{"compound": "1T-vanadium diselenide", "space_group": "P-3m1", "system": "strained +1.5% in shear between [1-100] and [11-20]", "method": "HSE06+D3(BJ)", "remark": "doubtful: the cell isn't fully relaxed", "mean density of states in a window of roughly ±0.2 eV centred on EF [states/eV per atom]": 0.173, "DOS spin polarization near EF [%]": 40.60, "largest local spin magnetic moment μ_spin [μ_B]": 1.423, "energy relative to the unstrained structure [meV per atom]": -23.64, "tangential stress [GPa]": -2.661}
{"compound": "Y₂NiCu", "space_group": "P2₁/m", "method": "DFT (PBEsol)", "mean density of states in a window of roughly ±0.2 eV centred on EF [states/eV per atom]": 0.675}
{"compound": "MgCu4P2", "space_group": "R-3m", "system": "+2% uniaxial strain along [11-20], other dimensions held", "method": "DFT (r2SCAN)", "mean density of states in a window of roughly ±0.2 eV centred on EF [states/eV per atom]": 0.126, "energy relative to the unstrained structure [meV per atom]": 2.702, "axial stress under uniaxial loading (tensile positive) [GPa]": 3.356}
{"compound": "W4Ir2PtAg", "space_group": "Pmm2", "system": "-1% biaxial strain in the (001) plane", "method": "DFT (PBEsol)", "mean density of states in a window of roughly ±0.2 eV centred on EF [states/eV per atom]": 0.527, "energy relative to the unstrained structure [meV per atom]": 6.448, "mean in-plane stress (negative in compression) [GPa]": -6.828}
{"compound": "BaMn₂Pb₂", "space_group": "I4/mmm", "system": "in the BaMn₂Sn₂ lattice", "method": "DFT (PBEsol)", "mean density of states in a window of roughly ±0.2 eV centred on EF [states/eV per atom]": 0.374, "largest local spin magnetic moment μ_spin [μ_B]": 3.605}
{"compound": "VRu3", "space_group": "Pm-3m", "method": "WC", "mean density of states in a window of roughly ±0.2 eV centred on EF [states/eV per atom]": 1.166, "average Fermi velocity [10⁵ m/s]": 4.448}
{"compound": "hafnium monosulfide", "space_group": "F-43m", "method": "DFT (PBEsol)", "mean density of states in a window of roughly ±0.2 eV centred on EF [states/eV per atom]": 1.179, "average Fermi velocity [10⁵ m/s]": 3.263, "energy relative to the P-6m2 phase [meV per atom]": 854.4}
{"compound": "AgCu₂Al", "space_group": "P4mm", "method": "hybrid DFT (HSE06)", "mean density of states in a window of roughly ±0.2 eV centred on EF [states/eV per atom]": 0.213, "average Fermi velocity [10⁵ m/s]": 13.56}